## NaTl2RuF6 [Fm-3m]
DFT (r2SCAN) results
VB1–VB2 splitting in the spin channel of the VBM: 0.00 eV

## P212121 As2O5(100) on Fm-3m PbS(100)
r2SCAN+rVV10 results
work of separation: 1.06 J m-2
minimum distance across the interface d_min: 2.36 Å
interfacial dipole: 2.00 eV

## PtCdGeO₅ [C2/c, No. 15], Va_O, 8f site at (0.11, 0.21, 0.62)
r2SCAN with HSE06 band edges results
remark: further charges may be stable
E_ZPL (hole capture, initial charge -1): 1.61 eV
relaxation energy for hole capture in charge state -1: 0.43 eV
average phonon energy ⟨ħω⟩ for hole trapping at a defect of charge -1: 47 meV
S (Huang–Rhys, lower bound) for h⁺ capture at q = -1: 9.2
classical hole capture barrier (q = -1): 0.80 eV
emission peak energy for radiative hole capture in charge state -1: 1.17 eV

## Li(100) [Im-3m] deposited on YPt₂(100) [Fd-3m]
r2SCAN+rVV10 results
work of separation: 2.39 J m-2
minimum distance across the interface d_min: 2.41 Å
ΔΦ (Li relative to YPt₂): -1.35 eV

## HZO [P-4m2, No. 115]
DFT (r2SCAN) results
wavenumber of the most intense infrared band: 452 cm⁻¹
integrated IR intensity (strongest peak): 3483 km/mol
IR intensity summed over all modes: 6942 km/mol
highest polar LO phonon frequency: 735 cm⁻¹

## HfAg₄Te₄ [I-42m, No. 121]
DFT (r2SCAN) results
remark: with spin-orbit coupling
energy relative to competing phases: 31 meV per atom

## Hf5S2Se6Te2 [P3m1], +2.4% biaxial strain in the (0001) plane
r2SCAN+D3(BJ) results
volume per atom: 26 Å³/atom

## SnPd₃H [Pm-3m, No. 221]
DFT (r2SCAN) results
magnetic moment per atom: 0.0 μ_B/atom

## F-43m BeS(111)A on F-43m BAs(111)B, fit 4
hybrid DFT (HSE06) results
remark: not checked against measurements
band offset VBM(BeS) − VBM(BAs): -1.99 eV

## Pb₃Na₂Br₈ [C2/m, No. 12]
r2SCAN+rVV10 results
E_hull: 49 meV per atom
E_coh: 3.04 eV/atom
ρ_calc: 4.97 g cm⁻³
formation enthalpy with spin-orbit coupling: -1.170 eV/atom

## MnCu₂Br₄ [I-42m, No. 121]
r2SCAN+U+rVV10 shifted to the HSE06 gap results
refractive index n (λ → ∞): 1.99
high-frequency dielectric constant ε∞: 3.96
refractive index at 589 nm: 2.06
long-wavelength birefringence: 0.002
double refraction for 589 nm light: 0.000
constringence: 18

## Ru₂SiB₂ [I4/mmm, No. 139]
phonons alone in r2SCAN, at 300 K results
electron MFP at 300 K (r²SCAN, incl. SOC correction if any): 14.3 nm
ρph(300 K): 46.17 micro-ohm cm

## Al₂₃V₄ [P6₃/mmc, No. 194], 600 K
DFT (r2SCAN) results
percentage ratio of third-order to harmonic forces under classical thermal sampling: 22
four-phonon scattering as a percentage of all scattering of heat-carrying phonons: 8
percentage contribution of tunneling to thermal conductivity: 32

## ScRh2Bi [Fm-3m]
DFT (r2SCAN) results
interband contribution to ε2 at 0.5 eV: 36
interband contribution to ε2 at 0.75 eV: 13
interband contribution to ε2 at 1 eV: 11
interband contribution to ε2 at 1.25 eV: 16
interband contribution to ε2 at 1.5 eV: 20
interband contribution to ε2 at 2 eV: 15

## Ag2GeTe2Se [Cmc21]
r2SCAN+rVV10 results
shear modulus: 12.8 GPa
Young's modulus of elasticity: 35.3 GPa
negative ratio of transverse to axial strain: 0.38
ρ_calc: 5.98 g cm⁻³
K: 48.1 GPa
elastic anisotropy index Aᵁ: 0.30

## KNdGeS4 [P21]
DFT (r2SCAN) results
volume per atom: 27 Å³/atom

## CuCo₂Ti₃ [P4/mmm, No. 123], +0.75% [001]/[100] shear strain
LDA (VWN) results
density of states within about 0.2 eV of the Fermi energy: 1.217 states/eV per atom

## yttrium(III) selenide [R-3c, No. 167]
hybrid DFT (HSE06) results
lowest zone-centre optic mode frequency (negative when imaginary): 63.72 cm⁻¹

## ZnAmPO [R-3m, No. 166]
DFT (r2SCAN) results
Am 6d contribution to N(EF) in states per eV per Am atom: 0.078
Am 5f contribution to N(EF) in states per eV per Am atom: 1.13
Zn 3d contribution to N(EF) in states per eV per Zn atom: 0.007
P 3p contribution to N(EF) in states per eV per P atom: 0.13
O 2p contribution to N(EF) in states per eV per O atom: 0.11

## BiNbTa₆ [Pm-3, No. 200]
DFT (r2SCAN) results
magnetic moment per atom: 0.0 μ_B/atom

## Hf3ZrO8 [I-42m], Co on Hf's site, site 4d at 0 0.5 0.25
r2SCAN with HSE06 band edges results
remark: further charges may be stable
ZPL energy for electron capture by the -1 charge state: 3.77 eV
Franck–Condon relaxation energy on electron trapping by the -1 charge state: 1.08 eV
average vibrational quantum for electron capture by a centre of charge -1: 58 meV
lower limit of the Huang-Rhys parameter for electron capture at q = -1: 18.6
configuration-coordinate crossing-point barrier for electron capture by the -1 charge state: 1.66 eV
luminescence band maximum for radiative capture of an electron by the defect with charge -1: 2.68 eV

## CuAlCo₃W [I4/mmm, No. 139]
PET-OMat-S (machine-learned potential) results
Hill shear modulus: 82.40 GPa
isotropic Young's modulus in the Voigt–Reuss–Hill (VRH) scheme: 216.1 GPa
max. Γ phonon freq. (computed cell): 330.9 cm⁻¹
mixing energy relative to WCo₃Al₂ and WCo₃Cu₂ in the P4/mmm structure: 1.204 meV per atom
polycrystalline Poisson's ratio ν (Hill average): 0.311
polycrystalline longitudinal sound velocity: 5.381 km s⁻¹

## Na2LiAlF6 [P21/c]
DFT (r2SCAN) results
Al 3p electron count per atom (filled states): 0.5
barycentre of the filled part of the Al 3p band referenced to the valence band edge Ev: -2.70 eV
F 2p electron count per atom (filled states): 5.7
barycentre of the filled part of the F 2p band referenced to the valence band edge Ev: -1.35 eV

## Y₃C [Immm, No. 71]
r2SCAN+rVV10 results
mean on-site interatomic force constant (IFC) for Y: 99 N/m
mean on-site interatomic force constant (IFC) for C: 92 N/m

## CaSc4Ir5 [P4/mmm]
DFT (r2SCAN) results
hyperbolic bandwidth: 0.00 eV
average interband contribution to Im(ε) in the 800–2500 nm range: 52

## delafossite CuPrO₂
DFT (r2SCAN) results
electron Fröhlich coupling constant: 1.90
electron-polaron binding energy Eb: 89 meV
electron-polaron mass m_pol: 0.94 m_e
Fröhlich coupling constant α for holes: 3.26
binding energy E_pol of a hole polaron: 154 meV
effective mass of the hole polaron: 4.4 m_e

## MgIn5Te8 [C2]
r2SCAN+rVV10 results
electric field gradient (EFG) Vzz at magnesium nuclei: 0.13 ×10²¹ V/m²
quadrupole asymmetry parameter for magnesium: 0.54
absolute value of the nuclear quadrupole coupling constant of magnesium: 0.611 MHz
highest pure quadrupole resonance frequency of magnesium: 0.174 MHz

## HfAg₂O₃ [R3c, No. 161]
DFT (r2SCAN) results
ρ_calc: 8.18 g cm⁻³
energy relative to competing phases: 32 meV per atom
E_coh: 5.39 eV/atom

## GaHfNi₂ [P6₃/mmc, No. 194]
DFT (r2SCAN) results
mean Bader atomic volume of nickel: 14.4 Å^3
mean Bader atomic volume of hafnium: 13.4 Å^3
mean Bader atomic volume of gallium: 14.2 Å^3

## MoSrSiO₆ [P-31c, No. 163]
DFT (r2SCAN) results
volume per atom: 13 Å³/atom

## (10-14)-oriented Ga₅Sr₆N surface [R-3c, No. 167], terminated by Sr over Sr and 2 Ga
DFT (r2SCAN) results
outward relaxation of surface Sr atoms relative to the slab center: -0.05 Å

## Ag4Sn [I4/m]
DFT (r2SCAN) results
compression modulus: 92 GPa